crystal; symmetry; lab value; functional; result
RhRb₃F₆; C2/m, monoclinic; -; r2SCAN shifted to the HSE06 gap; "refractive index at long wavelengths 1.50; electronic permittivity 2.26; refractive index at 589 nm 1.51; birefringence at long wavelengths 0.006; birefringence at 589 nm 0.006; Abbe number 67"
VSr₂BaF₈; P2/m, monoclinic; -; r2SCAN+U shifted to the HSE06 gap; "refractive index at long wavelengths 1.51; electronic permittivity 2.28; refractive index at 589 nm 1.52; birefringence at long wavelengths 0.011; birefringence at 589 nm 0.011; Abbe number 82"
Li₃AgN₄O₁₂; R32, rhombohedral; -; r2SCAN shifted to the HSE06 gap; "refractive index at long wavelengths 1.72; electronic permittivity 2.96; refractive index at 589 nm 1.75; birefringence at long wavelengths 0.360; birefringence at 589 nm 0.392; Abbe number 29"
wurtzite BeTe; -; "BeTe (F-43m): refractive index = 2.65 (at 589 nm); BeTe (zinc blende, F-43m): electronic permittivity = 7 (298 K, infrared reflection)"; r2SCAN shifted to the HSE06 gap with spin–orbit coupling; "refractive index at long wavelengths 2.60; electronic permittivity 6.77; refractive index at 589 nm 2.75; birefringence at long wavelengths 0.030; birefringence at 589 nm 0.041; Abbe number 15"
V₂MnCs₂O₆Br₂; Cmm2, orthorhombic; -; r2SCAN+U shifted to the HSE06 gap; "refractive index at long wavelengths 1.86; electronic permittivity 3.46; refractive index at 589 nm 1.91; birefringence at long wavelengths 0.081; birefringence at 589 nm 0.097; Abbe number 20"
OsTlLiBr₆; P3̄1c, trigonal; -; r2SCAN+rVV10 shifted to the HSE06 gap; "refractive index at long wavelengths 2.37; electronic permittivity 5.60; refractive index at 589 nm 2.51; birefringence at long wavelengths 0.007; birefringence at 589 nm 0.251; onset of direct absorption at 1 per μm 1.52 eV"
KBr₄; P1̄, triclinic; -; r2SCAN+rVV10 shifted to the HSE06 gap; "refractive index at long wavelengths 2.35; electronic permittivity 5.54; refractive index at 589 nm 2.78; birefringence at long wavelengths 1.209; birefringence at 589 nm 1.826; onset of direct absorption at 1 per μm 2.73 eV"
In4SnTe7; Pmn21; -; r2SCAN+rVV10 shifted to the HSE06 gap; "refractive index at long wavelengths 2.95; electronic permittivity 8.71; refractive index at 589 nm 3.70; birefringence at long wavelengths 0.023; birefringence at 589 nm 0.196; onset of direct absorption at 1 per μm 1.77 eV"
V₂TiMnO₆; P1, triclinic; -; r2SCAN+U shifted to the HSE06 gap; "refractive index at long wavelengths 2.35; electronic permittivity 5.51; refractive index at 589 nm 2.57; birefringence at long wavelengths 0.154; birefringence at 589 nm 0.294; onset of direct absorption at 1 per μm 2.35 eV"
MnTi₃Sb₂P₆O₂₄; P1, triclinic; -; r2SCAN+U shifted to the HSE06 gap; "refractive index at long wavelengths 1.85; electronic permittivity 3.41; refractive index at 589 nm 1.80; birefringence at long wavelengths 0.144; birefringence at 589 nm 0.119; onset of direct absorption at 1 per μm 1.44 eV"
Fe₂CaI₈; C2/m, monoclinic; -; r2SCAN+U+rVV10 shifted to the HSE06 gap; "refractive index at long wavelengths 2.16; electronic permittivity 4.68; refractive index at 589 nm 2.63; birefringence at long wavelengths 0.151; birefringence at 589 nm 0.520; onset of direct absorption at 1 per μm 2.16 eV"
K₂BO₃H; Pnma, orthorhombic; -; r2SCAN shifted to the HSE06 gap; "refractive index at long wavelengths 1.52; electronic permittivity 2.32; refractive index at 589 nm 1.53; birefringence at long wavelengths 0.055; birefringence at 589 nm 0.058; Abbe number 66"